First-principles data

1. Gd$_{12}$Ga$_4$O$_{23}$ (No. 6), gap: HSE06, wavelength: 589, thickness: 500: r2SCAN with independent particles and HSE06's gap, at long wavelengths long-wavelength refractive index (IPA) 2.04, independent-particle birefringence Δn in the long-wavelength limit 0.025